r²SCAN+U run on KMn₄NCl₆ (space group Pma2) finished: cell volume V (Z = 2) = 588.0 Å³
RPBE run on Li2PdO2 (space group Immm) finished: cell volume V = 111.4 Å³, number of formula units Z = 2
r²SCAN0 run on LiC₂O₂ (space group C2/m) finished: cell volume V (Z = 4) = 216.7 Å³
GGA-PBEsol run on CdHgSe₂ (space group P-4m2) finished: cell volume V = 114.1 Å³, number of formula units Z = 1
r²SCAN run on TlBiCr₂O₆ (space group Pmm2) finished: cell volume V (Z = 1) = 129.4 Å³, volume per atom = 12.94 Å³
r²SCAN+rVV10 run on Li₄BaSb₂ (space group R-3m) finished: cell volume V (hexagonal axes, Z = 3) = 515.6 Å³
GGA-PBEsol run on PtCo₂Cu₂Al₅ (space group C2/m) finished: cell volume V = 268.8 Å³, number of formula units Z = 2
TM run on HfFeGa₅ (space group P4/mmm) finished: cell volume V (7 atoms) = 108.3 Å³
GGA-PBEsol run on Ti₂NbAl₅ (space group Pmmm) finished: cell volume V (Z = 1) = 126.1 Å³
HSE run on antiperovskite Rb₃AuO finished: cell volume V = 171.6 Å³, number of formula units Z = 1
SevenNet-l3i5 (machine-learned potential) run on MnRuIrGa (space group R3m) finished: cell volume V (hexagonal axes) = 166.5 Å³, number of formula units Z = 3
r²SCAN run on Ni₂PtIn₅ (space group R-3m) finished: cell volume V (hexagonal axes) = 461.8 Å³, number of atoms in the cell = 24
GGA-PBEsol run on Sr₂PdZn (space group R3m) finished: cell volume V (hexagonal axes) = 384.8 Å³, number of formula units Z = 3
r²SCAN+D3(BJ) run on Rb2Sc2F4Br3Cl (space group I4mm) finished: cell volume V (Z = 2) = 586.9 Å³
r²SCAN+rVV10 run on VWSe₄ (space group P-6m2) finished: cell volume V = 123.6 Å³, number of formula units Z = 1
PET-OMat-S (machine-learned potential) run on MoWAl (space group I4mm) finished: cell volume V = 94.21 Å³, number of formula units Z = 2, volume per atom = 15.70 Å³